CsCrPuO6 (Imma)
functional: r2SCAN+U
energy above hull: 219 meV/atom
states at Fermi level: 0.07 per eV per atom
unenhanced Sommerfeld coefficient: 1.62 mJ/(mol K²)
density: 6.29 g/cm³
states at Fermi level with spin-orbit coupling: 0.08 per eV per atom

Y2GeTe (R3m)
functional: r2SCAN+rVV10
energy above hull: 81 meV/atom
cohesive energy: 5.16 eV/atom
states at Fermi level: 0.07 per eV per atom
unenhanced Sommerfeld coefficient: 0.64 mJ/(mol K²)
density: 5.66 g/cm³
formation energy with spin-orbit coupling: -1.345 eV/atom

tetragonal La2Pd3Zn4In (P-4m2)
functional: DFT (r2SCAN)
energy above hull: 56 meV/atom
cohesive energy: 3.47 eV/atom
states at Fermi level: 0.58 per eV per atom
unenhanced Sommerfeld coefficient: 13.7 mJ/(mol K²)
density: 8.05 g/cm³

TiWN (P4/nmm)
functional: PBEsol+DMFT
electronic heat capacity coefficient γ: 4.362 mJ/(mol K²)

CuO2Br, (11-20)-oriented slab, about 9 Å thick (on the ordered crystal's own axes), with Ni for the outermost Cu
functional: PBEsol+DMFT
electronic heat capacity coefficient γ: 23.432 mJ/(mol K²)

orthorhombic Ru5AuAl6 (Immm)
functional: DFT (r2SCAN)
energy above hull: 0.0 meV/atom
cohesive energy: 5.44 eV/atom
states at Fermi level: 0.31 per eV per atom
unenhanced Sommerfeld coefficient: 8.8 mJ/(mol K²)
density: 8.83 g/cm³
formation energy with spin-orbit coupling: -0.740 eV/atom

orthorhombic titanium monosilicide (TiSi) (Cmcm)
functional: DFT (r2SCAN)
isochoric heat capacity (50 K): 3.0 J/(mol K)
isochoric heat capacity (100 K): 15.8 J/(mol K)
isochoric heat capacity (200 K): 34.4 J/(mol K)
isochoric heat capacity (298 K): 41.8 J/(mol K)
isochoric heat capacity (600 K): 47.6 J/(mol K)
isochoric heat capacity (1000 K): 49.0 J/(mol K)
experiment: TiSi (Pnma): heat capacity = 45.4 J/(mol K) (298 K)

tetragonal V5MoAl2 (I4/mmm)
functional: DFT (r2SCAN)
energy above hull: 64 meV/atom
cohesive energy: 4.73 eV/atom
states at Fermi level: 0.56 per eV per atom
unenhanced Sommerfeld coefficient: 10.64 mJ/(mol K²)
density: 5.88 g/cm³

MgAlON (Pca21)
functional: DFT (r2SCAN)
isochoric heat capacity (50 K): 2.8 J/(mol K)
isochoric heat capacity (100 K): 16.0 J/(mol K)
isochoric heat capacity (200 K): 46.0 J/(mol K)
isochoric heat capacity (298 K): 66.0 J/(mol K)
isochoric heat capacity (600 K): 88.8 J/(mol K)
isochoric heat capacity (1000 K): 95.6 J/(mol K)

tetragonal Zn3BeS4 (I-42m)
functional: DFT (r2SCAN)
isochoric heat capacity (50 K): 36.8 J/(mol K)
isochoric heat capacity (100 K): 86.4 J/(mol K)
isochoric heat capacity (200 K): 147.2 J/(mol K)
isochoric heat capacity (298 K): 172.0 J/(mol K)
isochoric heat capacity (600 K): 192.0 J/(mol K)
isochoric heat capacity (1000 K): 196.8 J/(mol K)

orthorhombic Ti2VGe6 (C222)
functional: PBEsol+DMFT
electronic heat capacity coefficient γ: 9.288 mJ/(mol K²)

orthorhombic ScFeGa (Amm2)
functional: DFT (r2SCAN)
energy above hull: 37 meV/atom
cohesive energy: 4.26 eV/atom
states at Fermi level: 0.39 per eV per atom
unenhanced Sommerfeld coefficient: 2.73 mJ/(mol K²)
density: 5.96 g/cm³

Fe3Ti2Si (P-3m1)
functional: PET-OMAD-S (machine-learned potential)
mean linear thermal expansion coefficient at 300 K: 8.011 10⁻⁶/K
mean Grüneisen parameter at 300 K: 1.645
heat capacity at constant pressure at 300 K: 132.06 J/(mol K)

monoclinic CsSi2O4(OH) (C2/m)
functional: r2SCAN, harmonic, at constant volume
harmonic heat capacity at 298 K by r2SCAN: 136.8 J/(mol K)

tetragonal VFeNiPt (P4/mmm), 2 + 2 superlattice
functional: PBEsol+DMFT
electronic heat capacity coefficient γ: 20.120 mJ/(mol K²)

orthorhombic MnCoP2 (Pmc21)
functional: r2SCAN, harmonic, at constant volume
harmonic heat capacity at 298 K by r2SCAN: 85.2 J/(mol K)

monoclinic CuNb2Se6 (C2/m)
functional: PBEsol+DMFT
electronic heat capacity coefficient γ: 10.152 mJ/(mol K²)

monoclinic Ca2Ir2GaSn3 (Cm)
functional: DFT (r2SCAN)
energy above hull: 10 meV/atom
cohesive energy: 4.51 eV/atom
states at Fermi level: 0.40 per eV per atom
unenhanced Sommerfeld coefficient: 7.60 mJ/(mol K²)
density: 8.60 g/cm³
formation energy with spin-orbit coupling: -0.626 eV/atom

cubic NbCrMnGa (F-43m)
functional: DFT (r2SCAN)
energy above hull: 126 meV/atom
cohesive energy: 4.12 eV/atom
states at Fermi level: 0.02 per eV per atom
unenhanced Sommerfeld coefficient: 0.24 mJ/(mol K²)
density: 8.11 g/cm³

BaCa2Mg9 (R-3m)
functional: DFT (r2SCAN)
energy above hull: 6 meV/atom
cohesive energy: 1.90 eV/atom
states at Fermi level: 0.65 per eV per atom
unenhanced Sommerfeld coefficient: 18.4 mJ/(mol K²)
density: 2.10 g/cm³

tetragonal Ni12ZnAs3 (P4/mmm)
functional: DFT (r2SCAN)
energy above hull: 38 meV/atom
cohesive energy: 4.26 eV/atom
states at Fermi level: 0.64 per eV per atom
unenhanced Sommerfeld coefficient: 24.0 mJ/(mol K²)
density: 9.27 g/cm³

gamma2-Mn5Al8 (R3m)
functional: DFT (r2SCAN)
isochoric heat capacity (50 K): 42 J/(mol K)
isochoric heat capacity (100 K): 146 J/(mol K)
isochoric heat capacity (200 K): 254 J/(mol K)
isochoric heat capacity (298 K): 289 J/(mol K)
isochoric heat capacity (600 K): 315 J/(mol K)
isochoric heat capacity (1000 K): 321 J/(mol K)

orthorhombic BaCuScSe3 (Cmcm)
functional: DFT (r2SCAN)
isochoric heat capacity (50 K): 58.2 J/(mol K)
isochoric heat capacity (100 K): 109.2 J/(mol K)
isochoric heat capacity (200 K): 137.4 J/(mol K)
isochoric heat capacity (298 K): 144.0 J/(mol K)
isochoric heat capacity (600 K): 148.2 J/(mol K)
isochoric heat capacity (1000 K): 149.4 J/(mol K)

orthorhombic Ti2NbB4 (Imm2)
functional: a learned potential, quasi-harmonic to first order, at constant pressure, without any electrons' part, on a structure that the potential relaxed and DFT didn't
heat capacity at constant pressure at 300 K by a learned potential: 116.2 J/(mol K)